Computed values

C15 LuFe2; BEEF-vdW, with its ensemble's spread; formation energy -0.14 eV/atom
VNi5Rh6 in Immm; r2SCAN; formation energy -0.10 eV/atom
Mg3SnP2Se2 in P1; r²SCAN+rVV10; formation energy -0.91 eV/atom
CdNiF5 in C2/c; r²SCAN+U; formation energy -2.12 eV/atom
Hf2Hg in I4/mmm; r2SCAN; formation energy -0.17 eV/atom
InSnP in F-43m; PBEsol+D3(BJ); formation energy 0.37 eV/atom
Mg2Zn2S3Se in C2/m; r2SCAN (remark: doubtful: it includes the strain energy of another functional's geometry); formation energy -1.14 eV/atom
Li2HgPb5 in Cmcm; r2SCAN; formation energy -0.14 eV/atom
Ag3AuS2 in R-3m; r2SCAN; formation energy -0.10 eV/atom
K2U3Te4O18 in P-1; r²SCAN+rVV10; formation energy -2.28 eV/atom
ordered Ga0.5Al0.5Bi in I-42d; r²SCAN+rVV10; formation energy 0.02 eV/atom
ScHf3S6 in C2/m; r2SCAN; formation energy -1.87 eV/atom
Hg8Cd7PdO16 in P-1, NSP calculation; HSE06; formation energy -0.63 eV/atom
YHf2N3 in P63/mmc; r2SCAN; formation energy -1.84 eV/atom
Hf4NbC5 in R-3m; r2SCAN; formation energy -1.00 eV/atom
Y2CuZn in P4/mmm; HSE06; formation energy -0.32 eV/atom
ScZn4As2 in P42/mnm; optPBE-vdW; formation energy -0.13 eV/atom
HgAu2SnSe4 in I-4; r²SCAN+rVV10; formation energy -0.12 eV/atom
NaCaCeCl6 in P-31c; r²SCAN+U; formation energy -2.54 eV/atom
Co2FeGa0.25Si0.75 in Fm-3m, chemically disordered alloy; r2SCAN; formation energy -0.39 eV/atom
Ac2SeSF2 in P-3m1; r2SCAN; formation energy -3.46 eV/atom
MnCu3 in P63/mmc; r2SCAN; formation energy -0.01 eV/atom
LiAl(SeO4)2 in C2; r2SCAN; formation energy -1.41 eV/atom
Ta3W4Ti in Pmm2; r²SCAN+rVV10 (remark: doubtful: it includes the strain energy of another functional's geometry); formation energy 0.08 eV/atom